DFT results

We ran HSE06 hybrid DFT on KMg4(PO4)3 (Pnnm) and found that its theoretical energy gap is 7.0 eV.
We ran r2SCAN meta-GGA on intermetallic Fe3IrCd (#51) and found that its crystal density is 10.95 g/cm^3, its energy relative to competing phases is 36 meV per atom, its atomization energy per atom is 4.54 eV/atom and its DOS at the Fermi level is 0.40 per eV per atom.
We ran r2SCAN+rVV10 on the thallium scandium chloride Tl2ScCl5 (#63) and found that its average atomic basin volume of thallium from Bader analysis is 32.9 Å³, its average atomic basin volume of scandium from Bader analysis is 9.8 Å³ and its average atomic basin volume of chlorine from Bader analysis is 31.7 Å³.
We ran r2SCAN meta-GGA on Ag2CoSn (P63/mmc) (remark: doubtful) and found that its highest spin moment of any atom is 1.532 μ_B.